At the DFT (LDA) level, Cd2ZnS3 (space group P3m1) shows a cell volume V of 131.5 Å³ and a number of formula units Z of 1. According to DFT (r2SCAN), Heusler ScCu2In (space group Fm-3m) has a cell volume V (16 atoms) of 257.9 Å³. According to DFT-PBE, GaAl5As6 (space group P3m1) has a cell volume V (12 atoms) of 282.9 Å³. According to r²SCAN+D4, In2SbAs (space group P-4m2) has a cell volume V of 125.9 Å³ and a number of atoms in the cell of 4. At the DFT (r2SCAN) level, Cu2Cr3TiS8 (space group R-3m) shows a cell volume V (hexagonal axes, Z = 3) of 724.9 Å³ and a volume per atom of 17.26 Å³. At the PET-OMAD-S (machine-learned potential) level, Cu5Hg (space group P3m1) shows a cell volume V (Z = 2) of 158.3 Å³. According to DFT (r2SCAN), Li2YbTaF8 (space group I-4) has a cell volume V of 273.1 Å³, a number of formula units Z of 2 and a volume per atom of 11.38 Å³. According to MACE-MPA-0 (machine-learned potential), MgCdO2 (space group I-42d) has a cell volume V of 230.8 Å³ and a number of formula units Z of 4.